{"compound": "CaPtP2", "space_group": "P2/m", "method": "DFT (r2SCAN)", "mean Bader basin volume (Ca) [Å³]": 13.5, "mean Bader basin volume (Pt) [Å³]": 24.6, "mean Bader basin volume (P) [Å³]": 21.0}